Simulation summary

compound  symmetry  system  method  remark  result
VTa2NbC4  Pmm2  -2.25% uniaxial strain along [100]  PET-OMAD-S (machine-learned potential)  -  energy relative to the unstrained structure 6.472 meV atom⁻¹; axial stress under uniaxial loading (tensile positive) -8.956 GPa
sphalerite zinc monoselenide  -  (001) in-plane biaxial strain of -1%  MACE-MPA-0 (machine-learned potential)  -  energy relative to the unstrained structure 1.048 meV atom⁻¹; avg. in-plane stress (+ = tension) -0.713 GPa
CsBiF<sub>4</sub>  R-3m  +1.5% shear, axes [0001] and [1-100]  r2SCAN  -  energy relative to the unstrained structure 0.282 meV atom⁻¹; shear stress τ 0.300 GPa
delafossite copper(I) gallium oxide  -  +2.4% biaxial strain in (0001), no Poisson relaxation  PET-OMat-S (machine-learned potential)  -  energy relative to the unstrained structure 11.10 meV atom⁻¹; avg. in-plane stress (+ = tension) 6.224 GPa
HfZrO4  Pmmn  -0.75% biaxial strain in the (001) plane  PET-OMAD-S (machine-learned potential)  -  energy relative to the unstrained structure 2.154 meV atom⁻¹; avg. in-plane stress (+ = tension) -4.244 GPa
delafossite CuAlO2  R-3m  +1% biaxial strain in the (0001) plane, other dimensions held  PET-OMAD-S (machine-learned potential)  -  energy relative to the unstrained structure 2.224 meV atom⁻¹; avg. in-plane stress (+ = tension) 3.534 GPa
ordered ZnSe<sub>0.5</sub>Te<sub>0.5</sub>  P-4m2  (001) in-plane biaxial strain of -2.4%  r²SCAN+D4  -  energy relative to the unstrained structure 7.618 meV atom⁻¹; avg. in-plane stress (+ = tension) -2.072 GPa
ZrPtGe  F-43m  (111) in-plane biaxial strain of +2%  MACE-MPA-0 (machine-learned potential)  -  energy relative to the unstrained structure 13.00 meV atom⁻¹; avg. in-plane stress (+ = tension) 5.121 GPa
Y<sub>3</sub>AlO<sub>6</sub>  Cm  +2.25% shear, axes [100] and [010]  PBE  -  energy relative to the unstrained structure 2.016 meV atom⁻¹; shear stress τ 2.133 GPa
ordered Sn<sub>0.25</sub>Si<sub>0.75</sub>  P-4m2  (001) in-plane biaxial strain of +0.75%  r2SCAN  -  energy relative to the unstrained structure 1.176 meV atom⁻¹; avg. in-plane stress (+ = tension) 1.058 GPa
vacancy-ordered double perovskite cesium hexaiodotellurate(IV)  -  (001) in-plane biaxial strain of +0.8%  PBEsol  -  energy relative to the unstrained structure 0.230 meV atom⁻¹; avg. in-plane stress (+ = tension) 0.122 GPa
AgCd  Pm-3m  -2.4% [111] uniaxial strain  LDA  doubtful  energy relative to the unstrained structure 6.848 meV atom⁻¹
ordered Cd<sub>0.5</sub>Zn<sub>0.5</sub>Se  P-4m2  -1% [001] uniaxial strain  PBE+D3(BJ)  -  energy relative to the unstrained structure 0.275 meV atom⁻¹; axial stress under uniaxial loading (tensile positive) -0.329 GPa
NiAs-type SnCu  -  +2.4% biaxial strain in (0001), no Poisson relaxation  SevenNet-l3i5 (machine-learned potential)  -  energy relative to the unstrained structure 10.73 meV atom⁻¹; avg. in-plane stress (+ = tension) 3.484 GPa
cubic dilithium sulfide  -  (110) in-plane biaxial strain of +1.5%  PET-MAD-S 1.6 (machine-learned potential)  -  energy relative to the unstrained structure 2.110 meV atom⁻¹; avg. in-plane stress (+ = tension) 1.416 GPa
GaBP<sub>2</sub>  P-4m2  (001) in-plane biaxial strain of -1%  PET-MAD-S 1.6 (machine-learned potential)  -  energy relative to the unstrained structure 2.238 meV atom⁻¹; avg. in-plane stress (+ = tension) -2.336 GPa
wurtzite zinc monosulfide  P6<sub>3</sub>mc  +2.4% [11-20] uniaxial strain  r2SCAN  -  energy relative to the unstrained structure 3.078 meV atom⁻¹; axial stress under uniaxial loading (tensile positive) 2.256 GPa
Cd3Hg2Se5  I-4m2  -2.4% biaxial strain in the (110) plane  Stillinger-Weber (force field)  -  energy relative to the unstrained structure 8.502 meV atom⁻¹; avg. in-plane stress (+ = tension) -2.083 GPa
cubic cadmium(II) telluride  -  +2.4% axial strain along [110] at fixed cross-section  PBEsol  -  energy relative to the unstrained structure 3.526 meV atom⁻¹; axial stress under uniaxial loading (tensile positive) 1.473 GPa
magnesium monoxide (MgO)  Fm-3m  (110) in-plane biaxial strain of -1%  r²SCAN+rVV10  -  energy relative to the unstrained structure 2.811 meV atom⁻¹; avg. in-plane stress (+ = tension) -4.313 GPa
aluminium antimonide (AlSb)  F-43m  +1.5% [110] uniaxial strain  MACE-MPA-0 (machine-learned potential)  -  energy relative to the unstrained structure 1.397 meV atom⁻¹; axial stress under uniaxial loading (tensile positive) 0.993 GPa
diantimony trisulfide (Sb<sub>2</sub>S<sub>3</sub>)  R-3m  +2.4% biaxial strain in (0001), no Poisson relaxation  r²SCAN+D3(BJ)  -  energy relative to the unstrained structure 10.84 meV atom⁻¹; avg. in-plane stress (+ = tension) 2.896 GPa
fluorite-type PtAl2  Fm-3m  +4.5% biaxial strain in the (110) plane  PET-OMAD-S (machine-learned potential)  -  energy relative to the unstrained structure 26.78 meV atom⁻¹; avg. in-plane stress (+ = tension) 3.840 GPa
Janus SnSSe  -  +3% biaxial strain in (0001), no Poisson relaxation  LDA  -  energy relative to the unstrained structure 19.07 meV atom⁻¹; avg. in-plane stress (+ = tension) 4.129 GPa
hexagonal tantalum diboride  -  (11-20) in-plane biaxial strain of -1%  PET-MAD-S 1.6 (machine-learned potential)  -  energy relative to the unstrained structure 3.309 meV atom⁻¹; avg. in-plane stress (+ = tension) -5.731 GPa
ordered Sn<sub>0.5</sub>Ge<sub>0.5</sub>S<sub>0.5</sub>Se<sub>0.5</sub>  R3m  (0001) in-plane biaxial strain of +3%  PET-OMat-S (machine-learned potential)  -  energy relative to the unstrained structure 8.079 meV atom⁻¹; avg. in-plane stress (+ = tension) 1.761 GPa
FeAs2  Pnnm  +3% uniaxial strain along [100], other dimensions held  PET-MAD-S 1.6 (machine-learned potential)  -  energy relative to the unstrained structure 12.58 meV atom⁻¹; axial stress under uniaxial loading (tensile positive) 8.859 GPa
magnesite (magnesium carbonate)  R-3c  (10-10) in-plane biaxial strain of -0.8%  LDA  -  energy relative to the unstrained structure 0.837 meV atom⁻¹; avg. in-plane stress (+ = tension) -1.910 GPa
palladium ditelluride (PdTe<sub>2</sub>)  P-3m1  (0001) in-plane biaxial strain of +2.4%  PET-MAD-S 1.6 (machine-learned potential)  -  energy relative to the unstrained structure 9.249 meV atom⁻¹; avg. in-plane stress (+ = tension) 2.380 GPa
ordered Sc<sub>0.5</sub>In<sub>0.5</sub>N  R-3m  (10-10) in-plane biaxial strain of +2.4%  MACE-MPA-0 (machine-learned potential)  -  energy relative to the unstrained structure 12.26 meV atom⁻¹; avg. in-plane stress (+ = tension) 6.388 GPa
rocksaline MgMoN<sub>2</sub>  -  (0001) in-plane biaxial strain of -1%  PBEsol  -  energy relative to the unstrained structure 4.416 meV atom⁻¹; avg. in-plane stress (+ = tension) -7.292 GPa
rhombohedral Al4C3  R-3m  -1.6% biaxial strain in the (0001) plane  PET-OMat-S (machine-learned potential)  -  energy relative to the unstrained structure 8.135 meV atom⁻¹; avg. in-plane stress (+ = tension) -7.208 GPa